At the r²SCAN level, Sc5AlSe4 (I4/m, no. 87) shows a shear modulus of 50 GPa and a Young's modulus of 124 GPa. At the r²SCAN+U level, Cs2CrH4F10 (P21/c) shows a shear modulus of 6.8 GPa, a Young's modulus of 18.0 GPa, a Poisson ratio of 0.33, a density of 3.42 g/cm³, a hydrostatic bulk modulus of 16.8 GPa and a universal anisotropy index of 2.0. At the r²SCAN level, Nb3Ru3Ge2Si (P31m, no. 157) shows a shear modulus of 104 GPa, a Young's modulus of 271 GPa, a Poisson ratio of 0.30, a density of 9.19 g/cm³, a hydrostatic bulk modulus of 224 GPa and a universal anisotropy index of 0.17. According to r²SCAN, Cr2C (Pbcn, no. 60) has a shear modulus of 108 GPa and a Young's modulus of 258 GPa. According to r²SCAN, TiWN2 (P4_1, no. 76) has a shear modulus of 275 GPa and a Young's modulus of 656 GPa. At the r²SCAN level, GdScGe2O7 (C2, no. 5) shows a shear modulus of 43.5 GPa, a Young's modulus of 118 GPa, a Poisson ratio of 0.35, a density of 5.24 g/cm³, a hydrostatic bulk modulus of 124 GPa and a universal anisotropy index of 3.2. At the r²SCAN+rVV10 level, Cu2Se3O6 (P-1, no. 2) shows a shear modulus of 12.4 GPa, a Young's modulus of 32.3 GPa, a Poisson ratio of 0.30, a density of 4.54 g/cm³, a hydrostatic bulk modulus of 24.7 GPa and a universal anisotropy index of 2.6. According to r²SCAN, Ca2NiPd3Ge4 (P-4m2) has a shear modulus of 27.5 GPa, a Young's modulus of 75.5 GPa, a Poisson ratio of 0.37, a density of 6.81 g/cm³, a hydrostatic bulk modulus of 98.7 GPa and a universal anisotropy index of 0.72. At the r²SCAN level, ZrFe4Al (F-43m, no. 216) shows a shear modulus of 75 GPa. According to r²SCAN, CsB3O5 (P2_12_12_1, no. 19) has a shear modulus of 12.8 GPa, a Young's modulus of 33.5 GPa, a Poisson ratio of 0.31, a density of 3.31 g/cm³, a hydrostatic bulk modulus of 28.3 GPa and a universal anisotropy index of 34. Measurements on it find a density of 3.357 g/cm³ (single crystal). According to r²SCAN, Mg4PtGa3 (Pmm2, no. 25) has a shear modulus of 29.8 GPa, a Young's modulus of 76.9 GPa, a Poisson ratio of 0.29, a density of 5.66 g/cm³, a hydrostatic bulk modulus of 54.3 GPa and a universal anisotropy index of 2.0. According to r²SCAN, Zr2NbSe (P4/nmm, no. 129) has a shear modulus of 39 GPa and a Young's modulus of 97 GPa. At the r²SCAN level, MnPd4PtP (P4/mmm, no. 123) shows a shear modulus of 66.9 GPa, a Young's modulus of 179 GPa, a Poisson ratio of 0.34, a density of 11.2 g/cm³, a hydrostatic bulk modulus of 182 GPa and a universal anisotropy index of 0.52. According to r²SCAN, Na2Te4O9 (P-1, no. 2) has a shear modulus of 18 GPa and a Young's modulus of 44 GPa. According to r²SCAN, TiRhPtAu (I-4m2) has a shear modulus of 75.4 GPa, a Young's modulus of 203 GPa, a Poisson ratio of 0.35, a density of 14.8 g/cm³, a hydrostatic bulk modulus of 222 GPa and a universal anisotropy index of 2.4. According to r²SCAN, Sr2YRh4Sb3 (P-4m2, no. 115) has a shear modulus of 31.7 GPa, a Young's modulus of 85.9 GPa, a Poisson ratio of 0.35, a density of 7.69 g/cm³, a hydrostatic bulk modulus of 97.4 GPa and a universal anisotropy index of 0.18. According to r²SCAN, Zr2TaC (R-3m, no. 166) has a shear modulus of 65 GPa and a Young's modulus of 172 GPa. At the r²SCAN level, Mn2VO5 (C2/c, no. 15) shows a shear modulus of 53 GPa and a Young's modulus of 137 GPa. According to r²SCAN, ScPt2Al (Fm-3m) has a shear modulus of 14.2 GPa, a Young's modulus of 41.3 GPa, a Poisson ratio of 0.46, a density of 12 g/cm³, a hydrostatic bulk modulus of 169 GPa and a universal anisotropy index of 22. At the r²SCAN+U level, YNiF5 (C2/c) shows a shear modulus of 39.0 GPa, a Young's modulus of 104 GPa, a Poisson ratio of 0.33, a density of 4.03 g/cm³, a hydrostatic bulk modulus of 99.5 GPa and a universal anisotropy index of 3.4. According to r²SCAN, Zr2BN (Cmcm) has a shear modulus of 130 GPa and a Young's modulus of 324 GPa. At the r²SCAN+rVV10 level, Rb2PdBrCl3 (Amm2, no. 38) shows a shear modulus of 8.9 GPa, a Young's modulus of 22.2 GPa, a Poisson ratio of 0.25, a density of 3.40 g/cm³, a hydrostatic bulk modulus of 14.8 GPa and a universal anisotropy index of 0.23. At the r²SCAN level, CoInAs (Pmn2_1, no. 31) shows a shear modulus of 33.1 GPa, a Young's modulus of 89.2 GPa, a Poisson ratio of 0.35, a density of 7.25 g/cm³, a hydrostatic bulk modulus of 95.8 GPa and a universal anisotropy index of 5.7. According to r²SCAN, half-Heusler HfCoAs has a shear modulus of 93.0 GPa, a Young's modulus of 236 GPa, a Poisson ratio of 0.27, a density of 10.8 g/cm³, a hydrostatic bulk modulus of 171 GPa and a universal anisotropy index of 0.01. According to r²SCAN, 5H-BaVO3 has a shear modulus of 65 GPa and a Young's modulus of 165 GPa. At the r²SCAN+rVV10 level, sulvanite-type Cu3TaTe4 shows a shear modulus of 25 GPa and a Young's modulus of 62 GPa. At the r²SCAN+rVV10 level, Na2AuSb2 (C2/m, no. 12) shows a shear modulus of 17 GPa and a Young's modulus of 45 GPa. According to r²SCAN, Mg4NiCu (P6_222, no. 180) has a shear modulus of 32.9 GPa, a Young's modulus of 84.6 GPa, a Poisson ratio of 0.29, a density of 3.53 g/cm³, a hydrostatic bulk modulus of 66.3 GPa and a universal anisotropy index of 0.69. According to r²SCAN, TiNiRhPd (Pmmm, no. 47) has a shear modulus of 108 GPa, a Young's modulus of 278 GPa, a Poisson ratio of 0.29, a density of 9.76 g/cm³, a hydrostatic bulk modulus of 216 GPa and a universal anisotropy index of 0.51. According to r²SCAN, Ca4Pd3Cu (Pmm2, no. 25) has a shear modulus of 22.5 GPa, a Young's modulus of 58.6 GPa, a Poisson ratio of 0.30, a density of 4.83 g/cm³, a hydrostatic bulk modulus of 49.2 GPa and a universal anisotropy index of 0.47. According to r²SCAN, K3NaSi4 (P21/c) has a shear modulus of 10.2 GPa, a Young's modulus of 25.9 GPa, a Poisson ratio of 0.26, a density of 1.71 g/cm³, a hydrostatic bulk modulus of 18.3 GPa and a universal anisotropy index of 0.31. According to r²SCAN, Cu12ZrV4Se16 (I-43m, no. 217) has a shear modulus of 15 GPa and a Young's modulus of 39 GPa.